{"compound": "L10 NiPd", "space_group": "P4/mmm, No. 123", "method": "PBE", "total magnetic moment [μB per formula unit]": 1.05}
{"compound": "tetragonal FePdPt₂", "space_group": "P4/mmm, No. 123", "method": "LDA", "remark": "not the ground state", "total magnetic moment [μB per formula unit]": 4.12}
{"compound": "monoclinic YZr₃N₅", "space_group": "Cm, No. 8", "method": "r2SCAN", "total magnetic moment [μB per formula unit]": 0.00}
{"compound": "monoclinic TiTa₂S₉", "space_group": "P2₁/m, No. 11", "method": "r2SCAN+rVV10", "total magnetic moment [μB per formula unit]": 0.00}
{"compound": "Ba2GdInSe5", "space_group": "Cmc21", "method": "r2SCAN+rVV10", "remark": "in its own antiferromagnetic order", "total magnetic moment [μB per formula unit]": 0.00}
{"compound": "monoclinic FeOsBi₂I₂", "space_group": "P2/m, No. 10", "method": "PBEsol", "remark": "doubtful; another spin order may be lower", "total magnetic moment [μB per formula unit]": 0.57}
{"compound": "trigonal Sr₃MnTa₂O₉", "space_group": "P-3m1, No. 164", "method": "r2SCAN+U+rVV10", "total magnetic moment [μB per formula unit]": 0.00}
{"compound": "Li2CuNbSe4", "space_group": "P-42m", "method": "r2SCAN", "total magnetic moment [μB per formula unit]": 0.00}
{"compound": "cubic Pr₃InO", "space_group": "Pm-3m, No. 221", "method": "HSEsol", "remark": "other calculations of this phase find no net moment", "total magnetic moment [μB per formula unit]": 6.66}
{"compound": "tetragonal TiNb₃Hg", "space_group": "I4mm, No. 107", "method": "r2SCAN+rVV10", "total magnetic moment [μB per formula unit]": 0.00}
{"compound": "MgHgCd2Te4", "space_group": "I-4", "method": "r2SCAN+rVV10", "total magnetic moment [μB per formula unit]": 0.00}
{"compound": "monoclinic Ga₃AsS₃", "space_group": "Pc, No. 7", "method": "r2SCAN+rVV10", "total magnetic moment [μB per formula unit]": 0.00}
{"compound": "tetragonal GdO₂", "space_group": "P4₂/mnm, No. 136", "method": "PBEsol", "remark": "another spin order may be lower", "total magnetic moment [μB per formula unit]": 6.0}
{"compound": "kagome Fe₃Sn₂", "method": "r2SCAN", "total magnetic moment [μB per formula unit]": 7.33}
{"compound": "tetragonal Li₃BiS₄", "space_group": "I-42m, No. 121", "method": "HSE06", "total magnetic moment [μB per formula unit]": 0.00}
{"compound": "monoclinic NbAs₂", "space_group": "C2/m, No. 12", "method": "r2SCAN+rVV10", "total magnetic moment [μB per formula unit]": 0.00}
{"compound": "hexagonal Rb₄Pd", "space_group": "P6₃/m, No. 176", "method": "r2SCAN+rVV10", "total magnetic moment [μB per formula unit]": 0.00}
{"compound": "rhombohedral Ba₂Ni₂O₅", "space_group": "R32, No. 155", "method": "HSE06", "total magnetic moment [μB per formula unit]": 0.00}
{"compound": "orthorhombic Ta₂O₄IBr", "space_group": "Amm2, No. 38", "method": "r2SCAN+rVV10", "total magnetic moment [μB per formula unit]": 0.00}
{"compound": "monoclinic MnFeB₂", "space_group": "P2₁/m, No. 11", "method": "r2SCAN", "total magnetic moment [μB per formula unit]": 4.18}
{"compound": "monoclinic Li₂B₂Se₅", "space_group": "C2/c, No. 15", "method": "HSE06+D3", "total magnetic moment [μB per formula unit]": 0.00}
{"compound": "monoclinic V₂S₃O₁₀", "space_group": "C2/c, No. 15", "method": "PBE+U", "remark": "another spin order may be lower", "total magnetic moment [μB per formula unit]": 4.00}
{"compound": "orthorhombic MnNi₂P", "space_group": "Pnma, No. 62", "method": "r2SCAN", "total magnetic moment [μB per formula unit]": 0.00}
{"compound": "orthorhombic MnO₂", "space_group": "Pnnm, No. 58", "method": "LDA+U", "total magnetic moment [μB per formula unit]": 0.00}